DFT results

orthorhombic Co<sub>2</sub>OS [Pmmn] was studied in PBEsol+DMFT, where its largest screened d-shell local moment in the paramagnetic phase equals 0.636 μ_B, its instantaneous d-shell moment (maximum over sites) equals 1.559 μ_B and its quasi-particle mass in units of the bare band mass equals 2.274.

a (10-10)-oriented trigonal V<sub>4</sub>In<sub>2</sub>CN surface [P-3m1] (5.2 Å slab) was studied in PBEsol+DMFT, where its largest screened d-shell local moment in the paramagnetic phase equals 1.233 μ_B, its instantaneous d-shell moment (maximum over sites) equals 2.228 μ_B and its quasi-particle mass in units of the bare band mass equals 1.820.

A neutral S vacancy (4-fold site) in MnBiS2Br [C2/m] (30-atom cell) was studied in PBEsol+DMFT (remark: not the ground state), where its largest screened d-shell local moment in the paramagnetic phase equals 4.841 μ_B and its instantaneous d-shell moment (maximum over sites) equals 4.858 μ_B.

WC-type NbN (sheared by +1.5% between the [11-20] and [1-100] axes) was studied in PBEsol+DMFT, where its largest screened d-shell local moment in the paramagnetic phase equals 0.059 μ_B and its instantaneous d-shell moment (maximum over sites) equals 1.567 μ_B.

hexagonal Ru<sub>3</sub>Sb [P6<sub>3</sub>/mmc] was studied in PBEsol+DMFT, where its largest screened d-shell local moment in the paramagnetic phase equals 0.270 μ_B, its instantaneous d-shell moment (maximum over sites) equals 1.550 μ_B and its quasi-particle mass in units of the bare band mass equals 1.336.

orthorhombic Mn<sub>2</sub>B<sub>2</sub>Ga [Cmmm] was studied in PBEsol+DMFT, where its largest screened d-shell local moment in the paramagnetic phase equals 0.560 μ_B, its instantaneous d-shell moment (maximum over sites) equals 1.927 μ_B and its quasi-particle mass in units of the bare band mass equals 1.707.

cubic MnNi<sub>7</sub> [Fm-3m] ((001) biaxial strain, ε = -2.25%) was studied in PBEsol+DMFT, where its largest screened d-shell local moment in the paramagnetic phase equals 3.518 μ_B and its instantaneous d-shell moment (maximum over sites) equals 3.679 μ_B.

Within PBEsol+DMFT, orthorhombic ordered Hf<sub>0.5</sub>Zr<sub>0.5</sub>Ni<sub>2</sub>B<sub>2</sub> [Cmmm] is found to have a largest screened d-shell local moment in the paramagnetic phase of 0.085 μ_B, an instantaneous d-shell moment (maximum over sites) of 1.075 μ_B and a quasi-particle mass in units of the bare band mass of 1.202.